## Ca2PtNiN [P4/mmm]
HSE06 hybrid DFT results
cell volume V: 87.46 Å³
number of atoms in the cell: 5

## YZrCo2 [No. 123]
DFT (PBEsol) results
unit cell volume: 66.94 Å³
number of atoms in the cell: 4

## Ni5PdGe3 [No. 38]
r2SCAN meta-GGA results
remark: doubtful: it relaxed to a cell whose proportions differ from the given one's by over 8%
unit cell volume: 223.9 Å³
number of atoms in the cell: 18

## Mg3RhPt2In3 [No. 189]
r2SCAN meta-GGA results
unit-cell volume: 167.4 Å³
number of atoms in the cell: 9